Within r2SCAN, La₆AgIn₂ (No. 189) is found to have an elastic constant C11 of 63.3 GPa, an elastic constant C12 of 32.0 GPa, an elastic constant C13 of 25.2 GPa, an elastic constant C33 of 40.6 GPa and an elastic constant C44 of 18.8 GPa.

Electrons in pyrochlore AgSbO₃ was studied in HSE06 with spin–orbit coupling, where its thermoelectric power at 300 K and a carrier density of 1e+18 cm⁻³ equals -323 μV/K, its thermoelectric power at 300 K and a carrier density of 1e+19 cm⁻³ equals -143 μV/K and its thermoelectric power at 300 K and a carrier density of 1e+20 cm⁻³ equals -38 μV/K.